First-principles data

At the DFT (r2SCAN) level, BaNd₃CuTe₄ (No. 160) shows a unit-cell volume (hexagonal axes, Z = 3) of 868.3 Å³.

At the hybrid DFT (HSE06) level, Tl₃AlF₆ (No. 139) shows a unit-cell volume (Z = 2) of 378.4 Å³.

According to PET-OMAD-S (machine-learned potential), AgGaSeTe (No. 156) has a unit-cell volume (Z = 1) of 88.25 Å³.

According to DFT (PBEsol), NbVPt₃Zn (No. 139) has a unit-cell volume of 349.6 Å³ and a number of atoms in the cell of 24.

At the DFT (PBE) level, TiTa2Os4IrB2 (P4/mbm) shows a unit-cell volume of 268.2 Å³ and a number of atoms in the cell of 20.

According to PET-OMAD-S+D3(BJ) (machine-learned potential), MoSTe (R3m) has a unit-cell volume (hexagonal axes, Z = 3) of 172.5 Å³.

According to DFT (PBEsol), CaCuBi (No. 129) has a unit-cell volume (Z = 2) of 141.7 Å³.

At the r2SCAN+rVV10 level, MgAl₂Te₄ (No. 38) shows a unit-cell volume (14 atoms) of 451.8 Å³ and a volume per atom of 32.27 Å³.

At the r2SCAN+rVV10 level, ZnSb₂O₄ (No. 23) shows a unit-cell volume of 424.8 Å³, a number of formula units Z of 4 and a volume per atom of 15.17 Å³.

According to DFT (r2SCAN), ScNaS₂ (No. 166) has a unit-cell volume (hexagonal axes, 12 atoms) of 240.7 Å³.

According to DFT (r2SCAN), CdAs₂ (No. 33) has a unit-cell volume (Z = 4) of 330.0 Å³ and a volume per atom of 27.50 Å³.

According to r2SCAN+rVV10, BaHfSeS₂ (No. 123) has a unit-cell volume (5 atoms) of 129.0 Å³ and a volume per atom of 25.80 Å³.

At the r2SCAN+rVV10 level, GeS4 (P21/c) shows a unit-cell volume (80 atoms) of 2081 Å³.

At the mBEEF level, VPd (Pmma) shows a unit-cell volume (4 atoms) of 54.90 Å³ and a volume per atom of 13.73 Å³.

According to MACE-MPA-0 (machine-learned potential), SnGe₂O₆ (No. 21) has a unit-cell volume (18 atoms) of 337.4 Å³.

At the r2SCAN+SOC level, Pt₃Si (No. 140) shows a unit-cell volume of 235.2 Å³ and a number of formula units Z of 4.

According to DFT (r2SCAN), chalcopyrite ZnGeAs₂ (No. 122) has a unit-cell volume of 360.5 Å³, a number of atoms in the cell of 16 and a volume per atom of 22.53 Å³.

At the DFT (r2SCAN) level, LaCoP (P63/mmc) shows a unit-cell volume (Z = 2) of 114.6 Å³.

At the PBEsol+D3(BJ) level, CaSnN₂ (No. 122) (remark: doubtful: it relaxed to a cell whose proportions differ from the given one's by over 8%) shows a unit-cell volume of 239.7 Å³ and a number of formula units Z of 4.

At the PET-OMat-S+D3(BJ) (machine-learned potential) level, CdZnTe₂ (No. 156) shows a unit-cell volume of 376.4 Å³ and a number of formula units Z of 3.

According to hybrid DFT (HSE06), Sr3CaBr8 (I4/mmm) has a unit-cell volume of 793.8 Å³ and a number of atoms in the cell of 24.

At the DFT-LDA level, PbCl₃ (No. 225) shows a unit-cell volume of 1172 Å³, a number of atoms in the cell of 32 and a volume per atom of 36.62 Å³.

At the DFT (r2SCAN) level, La₂CF₂ (No. 164) shows a unit-cell volume of 91.18 Å³ and a number of atoms in the cell of 5.

At the DFT (r2SCAN) level, Sr₃AgSn₃ (No. 12) shows a unit-cell volume of 887.0 Å³ and a number of formula units Z of 4.

At the HSE06+D3 level, TeO₂ (No. 113) shows a unit-cell volume of 99.60 Å³ and a number of atoms in the cell of 6.

According to DFT (PBEsol), ordered Ge₀.₅Si₁.₅C₃ (No. 8) has a unit-cell volume (20 atoms) of 193.8 Å³.

At the CHGNet 0.3.0 (machine-learned potential) level, Pb2FeWO6 (Fm-3m) shows a unit-cell volume of 541.5 Å³ and a number of formula units Z of 4.

At the DFT (r2SCAN) level, Mn₂AlSi (No. 123) shows a unit-cell volume (4 atoms) of 46.57 Å³.

At the PBEsol+D3(BJ) level, ordered Mg₀.₂₅Hg₀.₇₅S₀.₅Te₀.₅ (No. 160) shows a unit-cell volume (hexagonal axes) of 684.8 Å³, a number of atoms in the cell of 24 and a volume per atom of 28.53 Å³.

According to DFT (PBEsol), Mg31Ru32SbP32 (Cm) has a unit-cell volume of 2788 Å³ and a number of atoms in the cell of 192.

According to DFT (PBEsol), HfNiCuAl (No. 216) has a unit-cell volume of 224.3 Å³, a number of formula units Z of 4 and a volume per atom of 14.02 Å³.

According to DFT (r2SCAN), Gd3CoRh2Sn3 (P-62m) has a unit-cell volume (Z = 1) of 187.2 Å³ and a volume per atom of 20.80 Å³.